compound & symmetry & theory & result \\
\hline
ZrAu6Al & P4/mmm & r2SCAN+SOC & unit cell volume (8 atoms) 140.9 Å³ \\
BaZnCd & C2/m & HISS & unit cell volume 354.5 Å³; number of atoms in the cell 12 \\
MgCdPbZnSe4 & I-4 & PET-OMAD-S+D3(BJ) (machine-learned potential) & unit cell volume (Z = 2) 436.3 Å³ \\
intermetallic Hf$_3$Sc$_3$Au$_8$ & Amm2 & PET-OMAD-S (machine-learned potential) & unit cell volume 517.9 Å³; number of formula units Z 2 \\
TaZrCN & P3m1 & PBEsol & unit cell volume (Z = 1) 46.79 Å³ \\
Lu$_3$Sc$_5$Te (lutetium scandium telluride) & P-62m & PET-OMat-S (machine-learned potential) & unit cell volume (Z = 1) 233.5 Å³; volume per atom 25.95 Å³ \\
SrNiGe3 & I4mm & r2SCAN & unit cell volume (Z = 2) 189.9 Å³ \\
AuSO$_4$ & I-4 & MACE-MPA-0 (machine-learned potential) & unit cell volume (12 atoms) 177.4 Å³ \\
wurtzite GaN & P63mc & PBEsol & unit cell volume (Z = 2) 45.54 Å³; volume per atom 11.38 Å³ \\
face-centered cubic Mg & - & PBEsol & unit cell volume (4 atoms) 90.61 Å³ \\
intermetallic Mo$_5$Co & C2/m & PBEsol & unit cell volume 175.3 Å³; number of formula units Z 2 \\
Pb2LuSbO6 & R3 & r2SCAN+rVV10 & unit cell volume (hexagonal axes, 30 atoms) 420.0 Å³ \\
Zr6CN2 & P-31m & r2SCAN & unit cell volume 150.0 Å³; number of atoms in the cell 9 \\
CaCu5-type ThIr$_5$ & - & PET-OMat-S (machine-learned potential) & unit cell volume 107.5 Å³; number of formula units Z 1 \\
intermetallic Hf$_2$Ag & Fmmm & PBE & unit cell volume 249.5 Å³; number of formula units Z 4 \\
Sn$_3$Ge$_3$Si$_5$C & Cm & r2SCAN & unit cell volume (Z = 2) 533.0 Å³ \\